First-principles data

According to DFT-r2SCAN, Au₅Fe (P6̄2m) has a g(EF) of 0.38 per eV per atom.
According to DFT-r2SCAN, Pt₄YLa (F4̄3m) has a g(EF) of 0.25 per eV per atom.
According to DFT-r2SCAN, AlAuAg₂Y₄ (R3̄m) has a g(EF) of 0.66 per eV per atom.
At the r2SCAN+rVV10 level, BiSn₂Ba (Cm) shows a g(EF) of 0.45 per eV per atom.
According to DFT-r2SCAN, AlCo₂Y₂ (Immm) has a g(EF) of 0.42 per eV per atom.
At the DFT-r2SCAN level, Pd₇Ge₂Sb (I4/mmm) shows a g(EF) of 0.37 per eV per atom.
At the DFT-r2SCAN level, Y2PdAl (Fm-3m) shows a g(EF) of 0.72 per eV per atom.
At the DFT-r2SCAN level, ZrCu₂Ge (Cmcm) shows a g(EF) of 0.33 per eV per atom.
According to DFT-r2SCAN, Sn₂Pt₂Ce (P4/nmm) has a g(EF) of 0.58 per eV per atom.
According to DFT-r2SCAN, In₃Co₂Sc₃ (P6̄2m) has a g(EF) of 0.56 per eV per atom.
According to DFT-r2SCAN, NiLuGe₂ (Cmcm) has a g(EF) of 0.35 per eV per atom.
According to DFT-r2SCAN, CeY3N4 (Cmmm) has a g(EF) of 0.41 per eV per atom.
According to DFT-r2SCAN, IrPd2Al2 (Cmmm) has a g(EF) of 0.16 per eV per atom.
At the DFT-r2SCAN level, Sc₄C₂AsS (P6̄m2) shows a g(EF) of 0.12 per eV per atom.
At the DFT-r2SCAN level, GaZn₂Au (P2₁/m) shows a g(EF) of 0.25 per eV per atom.
According to DFT-r2SCAN, ZnSc₄GeC₂ (P6̄m2) has a g(EF) of 0.25 per eV per atom.
According to DFT-r2SCAN, PaHg₂F₆ (P3̄1m) has a g(EF) of 0.071 per eV per atom.
According to DFT-r2SCAN, GaAgBa₂ (P4/mmm) has a g(EF) of 0.53 per eV per atom.
According to DFT-r2SCAN, CaY3Mg8 (P3m1) has a g(EF) of 0.76 per eV per atom.
At the DFT-r2SCAN level, Ga₂Ru₂CaC (P4/mmm) shows a g(EF) of 0.22 per eV per atom.
At the DFT-r2SCAN level, AuAgCu (P2₁/m) shows a g(EF) of 0.27 per eV per atom.
According to DFT-r2SCAN, GaNiFe₂ (I4/mmm) has a g(EF) of 0.98 per eV per atom.
At the DFT-r2SCAN level, Rh₃TiLa₂P₄ (P4̄m2) shows a g(EF) of 0.20 per eV per atom.
According to DFT-r2SCAN, Zn₃Ni₂₀B₆ (Fm3̄m) has a g(EF) of 0.46 per eV per atom.